formula  symmetry  functional  volume [Å³/atom]
Li6Hg3Al4SiS14  P3, no. 143  r2SCAN  21.0